Computed values

According to r2SCAN+U, tetragonal Ra2CmMoO6 (I4/mmm, No. 139) has a number of electrons in occupied 6d states per curium atom of 1.4, an ε_6d − E_VBM (Cm, occupied states) of -4.40 eV, a number of electrons in occupied 5f states per curium atom of 7.1, an ε_5f − E_VBM (Cm, occupied states) of -1.79 eV, a number of 4d electrons per molybdenum atom in filled states of 3.5 and a centre of gravity of the occupied Mo 4d states with respect to the top of the valence band of -4.94 eV.

According to r2SCAN, tetragonal Hf2GaAs3 (P-4m2, No. 115) has a mean interband ε″ (800–2500 nm) of 24.

According to r2SCAN with HSE06 band edges, a substitutional promethium impurity at the zinc site (Pm(Zn)) in monoclinic ordered ZnTe0.5S0.5 (Cm, No. 8) (Wyckoff position 2a (0.74, 0, 0.2)) (remark: 4f levels left out) has a trap level Et − Ev (0/+) of 2.08 eV and a donor ionization energy (0/+) of 0.02 eV.

According to PET-OMat-S (machine-learned potential), tetragonal RhPdNi2Ge2 (P4mm, No. 99) has a formation energy per atom of -0.44 eV atom⁻¹.

At the r2SCAN level, tetragonal La2NiZn7 (P-4m2, No. 115) shows a lanthanum electric field gradient (Vzz) of -4.71 ×10²¹ V/m², a quadrupole asymmetry parameter for lanthanum of 0.67, an absolute value of eQV_zz/h at the lanthanum nucleus of 23.5 MHz, a highest NQR transition frequency for La of 4.78 MHz, a nickel electric field gradient (Vzz) of 3.74 ×10²¹ V/m² and a quadrupole asymmetry parameter for nickel of 0.00.

At the PET-OMat-S (machine-learned potential) level, monoclinic Ag2HgSnSe2Te2 (C2, No. 5) shows a formation energy per atom of -0.20 eV atom⁻¹.

According to r2SCAN, triclinic SrZnSn5 (P1, No. 1) has an average volume per atom of 32.2 Å³ per atom.

At the the study of adsorption in HSE06 (starting from r2SCAN's structures) level, a (103) slab of tetragonal TmNi2Si2 (I4/mmm, No. 139) shows a H adsorption energy (HSE06) of -0.492 eV, an E_ads of CO (HSE06) of -1.29 eV and a difference in adsorption energy (H minus CO) at the HSE06 level of 0.80 eV.

At the r2SCAN+rVV10 level, InAlSe2 (I4/mcm) shows a formation energy per atom of -0.83 eV atom⁻¹.

At the r2SCAN and r2SCAN+rVV10 level, monoclinic Ba2SiSe5 (Cm, No. 8) shows a highest linear electro-optical (Pockels) coefficient of 10.1 pm/V, a maximum electro-optic figure of merit n³r of 143 pm/V and a maximum electro-optic figure of merit n³r/ε (ε along the field) of 9.88 pm/V.

At the r2SCAN+D3(BJ) level, orthorhombic LuScS2Cl2 (Pmm2, No. 25) shows an average volume per atom of 24.1 Å³ per atom.

According to HSE06, a (100) slab of orthorhombic GdPd2Si (Pnma, No. 62) (thickness t = 11.0 Å) has a calculated bandgap energy of 0.00 eV.

According to r2SCANh, zinc-blende Ge0.5Si0.5 (F-43m, No. 216) has a calculated minimum direct band gap of 2.70 eV, a calculated band-gap energy (incl. SOC) of 1.12 eV, a volumetric mass density of 3.95 g/cc and an energy relative to competing phases of 11 meV atom⁻¹. In experiments on Ge0.5Si0.5 (alloy, amorphous), the optical gap is 1.43 eV (film, hydrogenated a-Si,Ge:H, about 50 at.% Ge, magnetron sputtered, Tauc plot).

According to r2SCAN, MnPt5Si (P4/mmm) (remark: metallic, and in good metals electrons carry most of the heat) has a ratio of bulk modulus to shear modulus of 2.61, a longitudinal sound velocity of 4.52 km/s, a transverse acoustic velocity of 2.27 km/s, a vm of 2.55 km/s, a ΘD of 306 K and a lower limit of lattice thermal conductivity of 0.82 W/(m K).

At the DD-RSH-CAM level, a bismuth antisite on the tungsten site (Bi(W)) in Aurivillius-phase Bi2W2O9 (Pbcn, No. 60) shows an acceptor ionization energy (−/0) of 1.38 eV and a trap depth Ec − Et (−/0) of 2.81 eV.

According to r2SCAN, a (011) slab of orthorhombic SrSbF5 (Pbcm, No. 57) (top layer F, then 2 F, from the bulk band edges) has a conduction band minimum below the vacuum level of 1.85 eV.

According to PBEsol, trigonal Sn3Ge12Pb (P3m1, No. 156) (ε_[11-20] = -0.5%, uniaxial) has an average volume per atom of 26.0 Å³ per atom.

According to r2SCAN, tetragonal Ni15Al4Sn (P4/mmm, No. 123) has an elastic constant C11 of 275 GPa, an elastic constant C12 of 160 GPa, an elastic constant C13 of 163 GPa, an elastic constant C33 of 265 GPa, an elastic constant C44 of 140 GPa and an elastic constant C66 of 141 GPa.

According to r2SCAN with HSE06 band edges, NbNi on amorphous ZrO2 (remark: a learned potential made the glass; doubtful) has a Schottky barrier to the valence band of 3.897 eV.

At the r2SCAN+rVV10 level, monoclinic Ba2SrIn2Bi4 (C2/m, No. 12) shows a shear elastic modulus of 15.1 GPa, a Young's modulus E of 38.7 GPa, a Poisson's ratio σ of 0.28, a volumetric mass density of 7.33 g/cc, a bulk modulus under hydrostatic loading of 28.0 GPa and an elastic anisotropy index Aᵁ of 1.5.

According to HSE06 + spin-orbit coupling, holes in the valence band of rhombohedral InNbO3 (R-3, No. 148) has a 600 K Seebeck coefficient when doped to 1e+18 carriers per cubic centimeter of 503 μV/K, a 600 K Seebeck coefficient when doped to 1e+19 carriers per cubic centimeter of 308 μV/K and a 600 K Seebeck coefficient when doped to 1e+20 carriers per cubic centimeter of 132 μV/K.

At the r2SCAN level, tetragonal Ca2YW2O8(AsO4) (I4_1/a, No. 88) shows an effective mass of electrons of 2.90 m₀.

According to r2SCAN, tetragonal Co3WN4 (I-42m, No. 121) has a shear elastic modulus of 53 GPa and a Young's modulus E of 141 GPa.

At the r2SCAN level, hexagonal Gd3AlVS7 (P6_3, No. 173) (600 K) shows a κL along a in a single 100 nm grain of 0.73 W/(m K), a single-grain lattice thermal conductivity κl (b axis, 100 nm grain) of 0.73 W/(m K) and a κL along c in a single 100 nm grain of 1.2 W/(m K).

According to r2SCAN, the (100) surface of Eu2GeB2O8 (Pbcn) (ending in O over B) has a Eu magnetic moment (topmost sites, within atomic spheres) of 6.03 μ_B.

According to rVV10, monoclinic TiSnS2Se2 (Pm, No. 6) (under 6 GPa pressure) has an average volume per atom of 20.9 Å³ per atom.

According to r2SCAN, monoclinic Y(CH3ON)2(HCO2)3 (C2, No. 5) has an elastic constant C46 of 0.6 GPa.

According to r2SCAN, monoclinic Ca8PtIn2 (C2/m, No. 12) has a worst-axis ρ0λ of 39.9 ×10⁻¹⁶ Ω m².

According to rMS-RPBEl, tetragonal PtNi2Pb (I-4m2, No. 119) (same cell size and shape as PtNi2Ga) has a N(E) within ~0.2 eV of EF of 0.502 states/eV per atom, a Fermi velocity averaged over the Fermi surface of 5.038 10⁵ m/s and a maximum local spin moment of 0.000 μ_B.

According to r2SCAN, tetragonal ScCr2B2 (I4/mmm, No. 139) has a mean Sc Bader volume of 9.2 Å3, a mean Cr Bader volume of 10.7 Å3 and a mean B Bader volume of 11.3 Å3.

At the r2SCAN level, monoclinic potassium octahydrotriborate (P2_1/m, No. 11) shows an average Bader charge of K of 0.88 e, an average Bader charge of B of 1.37 e and an average Bader charge of H of -0.63 e.

At the r2SCAN level, a dilute Sb impurity in hexagonal palladium monotelluride (remark: it replaces Te; with a chemical potential of -0.25 eV for the replaced atom) shows a heat of solution with respect to the pure elemental solute of -0.44 eV.